Calculated properties

crystal & symmetry & case & method & result \\
\hline
kieserite (MgSO4·H2O) & - & O_i defect, growth conditions giving the lowest defect formation energy & r²SCAN with HSE06 band edges & formation energy ΔE_f with the Fermi level at the center of the bandgap 3.01 eV \\
CsHg2TiI8 & #2 & - & r²SCAN+U+rVV10 & volume per atom 42.5 Å³/atom \\
KBrO4 (potassium perbromate) & #62 & (001) facet, O-terminated, with O and K beneath, from the bulk band edges & r2SCAN & surface ionization potential (IP) 8.29 eV \\
C18H15FO & #7 & - & r²SCAN+rVV10 shifted to the HSE06 gap & E_onset (direct absorption, α = 1/μm) 4.55 eV; computed blueshift of the absorption onset from the bandgap 0.01 eV; E_onset (direct absorption, α = 10/μm) 4.59 eV; α at 589 nm (direct transitions only) 0.00 per μm; ideal PCE at 0.5 μm absorber thickness (direct transitions only) 0.0 % \\